DFT results

When RbNaPH (P3m1) is calculated with r2SCAN+rVV10, the hull distance is 6 meV per atom, the energy of cohesion is 2.39 eV per atom and the mass per unit volume is 2.39 g/cc.